Computed values

Formula & Space group & System & Method & Remark & Result \\
\hline
calcium tin arsenide (Ca₅Sn₂As₆) & Pbam & (110) surface plane, terminated by Ca over As, Ca and SnAs₂, from the bulk band edges & r²SCAN+rVV10 & - & VBM depth below vacuum 2.25 eV \\
C₇H₉NO₂ & P1̄ & - & HSE & - & calculated VBM–CBM gap 4.77 eV \\
rock-salt CaSe & Fm-3m & at 600 K & r²SCAN+rVV10 & - & third-order anharmonic force in classically sampled thermal configurations as a percent of the harmonic force 24; four-phonon percentage of the total scattering rate of heat-carrying phonons 22; Wigner coherence term as a percentage of total κ_L 1 \\
Ti-Co-Ir compound TiCo₂Ir & P4/mmm & - & r²SCAN & metallic, and in good metals electrons carry most of the heat & κ_el at 300 K from the Wiedemann–Franz relation 45 W m⁻¹ K⁻¹; ratio of bulk to shear moduli (K/G) 2.35; longitudinal elastic wave velocity (v_l) 5.37 km s⁻¹; transverse acoustic velocity 2.80 km s⁻¹; mean sound velocity v_m 3.13 km s⁻¹; Θ_D 399 K; minimum lattice thermal conductivity κ_min 1.1 W m⁻¹ K⁻¹ \\